First-principles data

According to r²SCAN + spin-orbit coupling, Ni₃Pt₂Cu₂ in #12 has a MAE per unit volume of 3.68 MJ/m³, an anisotropy energy E_ani of 0.66 meV per magnetic atom, an anisotropy field of 26 T, a hardness parameter κ of 5.94, a theoretical (BH)_max of 26 kJ/m³ and a spin contribution to the magnetization of 0.36 T.